Simulation summary

According to r²SCAN, orthorhombic Mg3Rh3Zn [Cmmm] has an imaginary dielectric function ε_2 (interband only) at 0.5 eV of 42, an imaginary dielectric function ε_2 (interband only) at 0.75 eV of 21, an imaginary dielectric function ε_2 (interband only) at 1 eV of 16, an imaginary dielectric function ε_2 (interband only) at 1.25 eV of 14, an imaginary dielectric function ε_2 (interband only) at 1.5 eV of 17 and an imaginary dielectric function ε_2 (interband only) at 2 eV of 15.
At the r²SCAN level, Li6Ba6In6NHOF36 [P1] shows a V/N of 14.5 Å³/atom.
According to r²SCAN, tetragonal MnAu6In2 [P4_2/mnm] has a Mn spin moment magnitude (with SOC) of 4.21 μ_B.
At the r²SCAN+rVV10 level, monoclinic LaAgSn2Te4 [P2/m] shows a compression modulus of 48 GPa.
According to r²SCAN with HSE06 band edges, P_Si in tetragonal SiO2 [I-42d] (in the growth that favours it most) (remark: further charges may be stable) has a formation energy with the Fermi level at midgap of 0.26 eV.
At the r²SCAN, with a whole hole level, orthorhombic (SF3)(BF4) [Pnma] (element: S, hole: whole) shows a position of the first maximum in the first derivative of the full-core-hole S K-edge XAS spectrum of 2477.5 eV, a S K-edge first-peak energy with a full core hole of 2478.0 eV, a S K-edge XANES first-peak cross section (full core hole) of 1.381 Mb and a S K-edge XANES main peak position with a full core hole of 2478.0 eV.
At the r²SCAN level, tetragonal Hf2Ni9Sn [P4/mmm] shows a calculated band gap of 0.00 eV.
According to r²SCAN, hexagonal CaNi2Al3 [P6/mmm] has a Fermi-level DOS projected onto Ca 3d orbitals (per eV per Ca atom) of 0.56, a Fermi-level DOS projected onto Ni 3d orbitals (per eV per Ni atom) of 0.69 and a Fermi-level DOS projected onto Al 3p orbitals (per eV per Al atom) of 0.49.
According to rev-vdW-DF2, rhombohedral La4N3 [R-3m] has a magnetization M of 0.00 Bohr magnetons per atom.
According to r²SCAN, Cu2C2N3H2Cl2 [Imma] has a calculated band gap of 0.00 eV.
At the r²SCAN+U level, the triclinic BaMo(BO3)2(100) surface [P-1] (top layer half a plane of O, then B, O, half a plane of O and BaMo) shows a γ_surf of 0.77 J/m2.
According to HSE06, monoclinic Sr2Ca2Zn2P2BiSb [Cm] has a mean bond length between the Zn site and its 4 nearest neighbours of 2.696 Å.
At the r²SCAN + spin-orbit coupling level, C14 TiFe2 shows a magnetocrystalline anisotropy coefficient of -0.22 MJ/m³, a magneto-crystalline anisotropy energy E_MCA of -0.027 meV per magnetic atom and a spin magnetization of 1.00 T.
At the GGA-PBEsol level, monoclinic Ca2CrNbO6 [P2_1/c] (remark: not the ground state) shows a formation energy of -2.82 eV/atom.
At the r²SCAN+rVV10 level, Cs2CoPd2S4 [Fmmm] shows a formation energy of -0.87 eV/atom.
According to r²SCAN, orthorhombic Ti4NiRu3 [Pmmm] has a resistivity × MFP, worst axis of 35.0 ×10⁻¹⁶ Ω m².